Calculated properties

## PbZrO3 (Pba2)
DFT-HSE06 results
electronic permittivity: 5.11
refractive index: 2.26
birefringence: 0.029
reflectance below the gap: 0.149
electronic polarisability: 10.1 Å³ per formula unit
experiment: PbZrO3 (Pbam): electronic permittivity 4.8, refractive index 2.16 (at 589 nm, least principal value)

## KRhF6 (R-3)
DFT-HSE06 results
electronic permittivity: 2.55
refractive index: 1.60
birefringence: 0.022
reflectance below the gap: 0.053
electronic polarisability: 9.33 Å³ per formula unit

## MoO2(HPO4)·H2O (P21/m)
DFT-HSE06 results
electronic permittivity: 2.75
refractive index: 1.66
birefringence: 0.129
reflectance below the gap: 0.061
electronic polarisability: 12.1 Å³ per formula unit

## LiFePO4 (Pnma), on the r2SCAN+D3 structure
DFT-HSE06 results
remark: on the structure from r²SCAN+D3
electronic permittivity: 2.92

## Y2MgF8 (C2/m)
DFT-r2SCAN results
electronic permittivity: 2.26
ionic permittivity: 6.03
refractive index: 1.50
birefringence: 0.037
reflectance below the gap: 0.040
electronic polarisability: 10.0 Å³ per formula unit

## CsH2F3 (P212121)
DFT-HSE06 results
electronic permittivity: 1.89
refractive index: 1.38
birefringence: 0.001
reflectance below the gap: 0.025
electronic polarisability: 5.21 Å³ per formula unit

## Ca3SbAs (Pmmn)
r2SCAN and r2SCAN+rVV10 results
remark: has imaginary modes
electronic permittivity: 8.39
refractive index: 2.90
birefringence: 0.090
reflectance below the gap: 0.237
electronic polarisability: 25.1 Å³ per formula unit
highest polar longitudinal frequency: 262 cm-1

## stannite Cu2MgSnS4
DFT-HSE06 results
electronic permittivity: 6.25
refractive index: 2.50
birefringence: 0.130
reflectance below the gap: 0.184
electronic polarisability: 25.1 Å³ per formula unit